Simulation summary

Compound	Space group	Method	Result
SnSiO4	P2_1, No. 4	SevenNet-l3i5+D3(BJ) (machine-learned potential)	unit cell volume 171.7 Å³; number of formula units Z 2; volume per atom 14.31 Å³
Ca2LaNi	P4mm	DFT-LDA	unit cell volume (4 atoms) 111.5 Å³
GeO2	Fm-3m, No. 225	HSE06 hybrid DFT	unit cell volume 105.5 Å³; number of formula units Z 4; volume per atom 8.792 Å³
YZrSb	I4/mmm	r2SCAN meta-GGA	unit cell volume 304.7 Å³; number of formula units Z 4
MgScAu2	P6_3/mmc, No. 194	PET-MAD-S 1.6 (machine-learned potential)	unit cell volume (Z = 2) 155.0 Å³
Bi3PS3	P2_1/m, No. 11	DFT (PBEsol)	unit cell volume (Z = 2) 360.6 Å³
AlB2N3	Amm2, No. 38	DFT-LDA	unit cell volume 228.2 Å³; number of formula units Z 4; volume per atom 9.508 Å³
Y2NiGe	P21/m	r2SCAN+rVV10	unit cell volume 172.0 Å³; number of formula units Z 2
Hf3ZrSe5Te3	Pm	PBE+D3(BJ)	unit cell volume 312.2 Å³; number of formula units Z 1
LiHZnP2O7	P-1, No. 2	DFT (PBE)	unit cell volume (24 atoms) 256.8 Å³
PbCdI4	C2/m	HSE06+D3	unit cell volume 490.3 Å³; number of formula units Z 2
NiHg2S	R3m	r2SCAN meta-GGA	unit cell volume (hexagonal axes, 12 atoms) 250.6 Å³; volume per atom 20.88 Å³
V5Mo3	Pmm2, No. 25	r2SCAN+SOC	unit cell volume 112.5 Å³; number of atoms in the cell 8
Cs3CoCl5	I4/mcm, No. 140	r2SCAN+U+rVV10	unit cell volume (Z = 4) 1193 Å³; volume per atom 33.13 Å³
AgHgGa2O4	P-6m2, No. 187	DFT (PBEsol)	unit cell volume (8 atoms) 100.2 Å³
LiAlTi2O6	Pmm2, No. 25	PET-OMAD-S (machine-learned potential)	unit cell volume (10 atoms) 121.9 Å³; volume per atom 12.19 Å³